First-principles data

formula & space group & functional & remark & result \\
\hline
Gd7ScMo12O48 & Cm & r2SCAN & the magnetic order is undecided & total magnetic moment 7.00 μB/formula unit \\
CoRu3 & P-6m2 & SCAN & - & magnetic moment 1.51 μB per formula unit \\
Cd3SiO5 & P42/mcm & r2SCAN & - & net moment 0.00 μB/formula unit \\
NiFeSbBr & P3m1 & PBEsol & another spin order may be lower & magnetic moment 2.03 μB per formula unit \\
cubic perovskite RbPbCl3 & Pm-3m & r²SCAN+rVV10 & - & total spin moment 0.00 μB per formula unit \\
Sr2TaN3 & Cmc21 & r2SCAN & - & total spin moment 0.00 μB/formula unit \\
PdErAsP & P4/nmm & PBEsol & another spin order may be lower & magnetic moment 2.39 μB per formula unit \\
K8CrO6 & P63cm & PBE+U & another spin order may be lower & magnetic moment per formula unit 2.00 μB \\